crystal & symmetry & method & remark & result \\
\hline
B2 NiTi & Pm-3m & MEAM (force field) & - & unit cell volume (Z = 1) 26.98 Å³ \\
CaMg$_5$As$_4$ & P-3m1 & PET-OMAD-S (machine-learned potential) & - & unit cell volume (10 atoms) 219.3 Å³ \\
LaF2I & R-3m & PBEsol+D3 & - & cell volume (hexagonal axes, 24 atoms) 510.5 Å³; volume per atom 21.27 Å³ \\
Cs$_3$Pr$_2$TmS$_6$ & C2/m & r²SCAN+rVV10 & - & volume of the conventional unit cell 724.1 Å³; number of formula units Z 2; volume per atom 30.17 Å³ \\
Cs2K4BiP & P4/mmm & r²SCAN+rVV10 & - & conventional cell volume (Z = 1) 293.6 Å³ \\
AgZnAlTe$_3$ & P1 & HSE & - & volume of the unit cell (Z = 1) 181.6 Å³ \\
MgHgI$_2$ & P6$_3$/mmc & vdW-DF3-opt2 & - & unit cell volume 326.1 Å³; number of formula units Z 2 \\
Ti$_4$PdAg & Cmmm & EAM (force field) & doubtful: it relaxed to a cell whose proportions differ from the given one's by over 8% & volume of the unit cell (Z = 2) 209.7 Å³ \\